First-principles data

Task: estimate the HSE06 result for Cs₂InBr₃Cl₂ (Cm) (remark: doubtful: this method may have relaxed the cell to another structure than the given one).
Answer: cell volume V 680.5 Å³ and number of atoms in the cell 16

Task: estimate the r2SCAN result for AgGa₃Al₆ intermetallic (Cmc2₁).
Answer: cell volume V (40 atoms) 705.2 Å³ and volume per atom 17.63 Å³

Q: What does LDA give for Ni₃Pt₅Si₄ (nickel platinum silicide) (C2)?
A: The cell volume V is 333.7 Å³ and the number of atoms in the cell is 24.

Task: estimate the PET-OMat-S (machine-learned potential) result for RbLi2PbSe4 (I4mm).
Answer: cell volume V (Z = 2) 403.0 Å³

Q: What does LDA give for Rb3YI6 (R-3)?
A: The cell volume V (hexagonal axes, 30 atoms) is 1337 Å³.

Q: What does SOGGA11-X give for HfPdPb intermetallic (F4̄3m)?
A: The cell volume V is 263.9 Å³ and the number of formula units Z is 4.

Task: estimate the LDA result for Cu₂GeTe₃ (Cm).
Answer: cell volume V (12 atoms) 310.7 Å³

Task: estimate the HSE06+D3 result for ordered Ge₀.₁₂₅Si₀.₈₇₅ (I4̄2m).
Answer: cell volume V 317.4 Å³ and number of atoms in the cell 16

Q: What does PET-OMAD-S (machine-learned potential) give for Sr₃HfTiO₇ (strontium hafnium titanium oxide) (I4mm)?
A: The cell volume V is 327.2 Å³ and the number of atoms in the cell is 24.

Task: estimate the PET-OMat-S (machine-learned potential) result for ordered VTa₀.₅Nb₀.₅O₄ (Imm2).
Answer: cell volume V 278.2 Å³ and number of atoms in the cell 24

Task: estimate the r2SCAN result for W₂Be₃Si (tungsten beryllium silicide) (P6₃/mmc).
Answer: cell volume V 130.7 Å³ and number of atoms in the cell 12

Q: What does rVV10 give for Zr2S3Te (P3m1)?
A: The cell volume V is 152.3 Å³ and the number of formula units Z is 1.

Q: What does WC give for BaSrO₂ (barium strontium oxide) (R3̄m)?
A: The cell volume V (hexagonal axes) is 224.3 Å³, the number of formula units Z is 3 and the volume per atom is 18.69 Å³.

Q: What does r2SCAN give for ZrAuZn intermetallic (P6₃/mmc)?
A: The cell volume V is 105.1 Å³ and the number of atoms in the cell is 6.

Q: What does r2SCAN give for NbMn₂B₄ (niobium manganese boride) (Immm)?
A: The cell volume V is 124.0 Å³, the number of formula units Z is 2 and the volume per atom is 8.860 Å³.

Q: What does B3PW91 give for CdPb₃Se₄ (cadmium lead selenide) (I4̄2m)?
A: The cell volume V is 599.6 Å³, the number of formula units Z is 2 and the volume per atom is 37.48 Å³.

Task: estimate the r2SCAN result for K₂NaNiF₆ (potassium sodium nickel fluoride) (Fm3̄m).
Answer: cell volume V (Z = 4) 542.4 Å³ and volume per atom 13.56 Å³

Task: estimate the HSE06 result for BaIn2Te4 (P4/nbm).
Answer: cell volume V 538.4 Å³ and number of atoms in the cell 14

Task: estimate the MACE-MPA-0 (machine-learned potential) result for BaSrZr₂S₆ (barium strontium zirconium sulfide) (P6̄m2).
Answer: cell volume V 258.8 Å³ and number of formula units Z 1

Q: What does r²SCAN+rVV10 give for BeGeN₂ (Pna2₁)?
A: The cell volume V (16 atoms) is 146.2 Å³ and the volume per atom is 9.140 Å³.

Q: What does PET-OMat-S (machine-learned potential) give for monoclinic Ga₂O₃?
A: The cell volume V is 220.0 Å³, the number of atoms in the cell is 20 and the volume per atom is 11.00 Å³.

Q: What does SevenNet-0 (machine-learned potential) give for Ca₃SiO (Imma)?
A: The cell volume V (20 atoms) is 422.8 Å³ and the volume per atom is 21.14 Å³.

Q: What does PBE give for corundum (Al₂O₃)?
A: The cell volume V (hexagonal axes) is 263.8 Å³ and the number of atoms in the cell is 30.

Task: estimate the PET-OMat-S (machine-learned potential) result for Cu₃AuCl₄ (copper gold chloride) (I4/mmm).
Answer: cell volume V 292.9 Å³, number of atoms in the cell 16 and volume per atom 18.31 Å³

Task: estimate the PBE result for Zr₂TiNbSi₄ (zirconium titanium niobium silicide) (Pm).
Answer: cell volume V (8 atoms) 132.0 Å³

Task: estimate the PBEsol result for Ca₃SiN₃ (R3̄).
Answer: cell volume V (hexagonal axes, Z = 6) 636.4 Å³

Q: What does PBEsol give for LaIr₂In₂ intermetallic (I4/mmm)?
A: The cell volume V (10 atoms) is 216.2 Å³.

Q: What does SCAN+rVV10 give for SrPtTe (I41md)?
A: The cell volume V is 312.5 Å³ and the number of atoms in the cell is 12.

Task: estimate the r²SCAN+rVV10 result for Cs₂PbNiCl₆ (cesium lead nickel chloride) (Fm3̄m).
Answer: cell volume V 1142 Å³ and number of atoms in the cell 40

Q: What does HSE06 give for NaBa₂Sr₂B₃N₆ (Fmmm)?
A: The cell volume V (56 atoms) is 915.4 Å³.

Task: estimate the r²SCAN+rVV10 result for NaIn₅Se₅S₃ (Cm).
Answer: cell volume V 800.0 Å³ and number of atoms in the cell 28

Q: What does PBE give for CoNiSi₂ (cobalt nickel silicide) (Pmc2₁)?
A: The cell volume V is 95.65 Å³ and the number of formula units Z is 2.